DFT results

* LaTa2Al4 [I4/mmm]: DFT (r2SCAN) (remark: metallic, and in good metals electrons carry most of the heat) K/G 1.61, longitudinal wave speed c$_{L}$ 5.35 km/s, v$_{t}$ 3.12 km/s, average elastic wave velocity v$_{m}$ 3.46 km/s, Θ$_{D}$ 384 K, amorphous limit of the lattice thermal conductivity 0.90 W m-1 K-1
* paraelectric LiNbO3 [R-3c]: DFT (r2SCAN) occupation n_4d per Nb atom 2.5, centre of gravity of the occupied Nb 4d states with respect to the top of the valence band -3.44 eV, occupation n_2p per O atom 4.9, centre of gravity of the occupied O 2p states with respect to the top of the valence band -1.92 eV
* Ba$_{2}$In$_{2}$Ge$_{2}$As [C2/m]: DFT (r2SCAN) occupied As 4p band center relative to the Fermi level -1.74 eV
* YOI on CdPSe3: r2SCAN+rVV10 with HSE06 band edges (remark: this method failed a lab check: barrier for holes) valence band offset E$_{v}$(CdPSe$_{3}$) − E$_{v}$(YOI) 0.632 eV
* Sc$_{2}$In$_{2}$AlN$_{5}$ [R3m]: hybrid DFT (HSE06) computed VBM–CBM gap 2.10 eV
* AgPt2Se3 [P-3m1], at 600 K: DFT (r2SCAN) median velocity of phonons carrying heat along the worst-conducting direction 1.0 km/s, median relaxation time of heat-carrying phonons along the lowest-κ direction 7.0 ps
* HfCdZn$_{4}$ [P4/mmm]: DFT (PBEsol) mean density of states in a window of roughly ±0.2 eV centred on E$_{F}$ 0.299 states/eV per atom, ħω_p (directional average) 5.172 eV, bare in-plane plasma frequency ω$_{p}$,ab 5.494 eV, Drude plasma frequency for light polarized along c 4.461 eV, mean ρ$_{0}$ × λ over crystal directions 14.09 10⁻¹⁶ Ω m², (ρλ)_ab 12.47 10⁻¹⁶ Ω m²
* CaAgP (10$\bar{1}$0) [P$\bar{6}$2m] on top of GaAs (111)B [F$\bar{4}$3m]: r2SCAN+rVV10 with HSE06 band edges valence band offset E$_{v}$(CaAgP) − E$_{v}$(GaAs) 0.39 eV, conduction band offset E$_{c}$(CaAgP) − E$_{c}$(GaAs) -0.77 eV
* Pr$_{2}$Zn$_{7}$Al [P$\bar{4}$m2]: DFT (PBEsol) calculated density 6.89 g/cm^3, E$_{hull}$ (compound itself excluded from the hull) 3 meV per atom, density of states at the Fermi level 0.55 per eV per atom
* cubic CaF$_{2}$, defect pair of Y incorporated on the Ca sublattice and O incorporated on the F sublattice: PBE0 binding energy of the complex (isolated defects minus complex) for O$_\text{F}^{×}$ + Y$_\text{Ca}^{•}$ -> (O$_\text{F}$–Y$_\text{Ca}$)$^{•}$ 0.08 eV, binding energy of the complex (isolated defects minus complex) for O$_\text{F}$′ + Y$_\text{Ca}^{•}$ -> (O$_\text{F}$–Y$_\text{Ca}$)$^{×}$ 1.12 eV
* MgY$_{2}$SnO$_{6}$ [P$\bar{6}$m2]: r2SCAN0 computed direct gap E$_{g}$,dir 3.446 eV
* CO$_{2}$-III, at 2 GPa: DFT (LDA) directional harmonic mean hole mass ⟨1/m$_{h}$*⟩⁻¹ 2.562 m_0